Computed values

crystal; symmetry; method; reflectivity at 450 nm [%]; reflectivity at 550 nm [%]; reflectivity at 633 nm [%]; reflectivity at 650 nm [%]
Zr4GaP; P4/mcc; r2SCAN meta-GGA; 52; 53; 54; 55
Y3Mg3CuZnAl; P-6; r2SCAN meta-GGA; 56; 67; 67; 66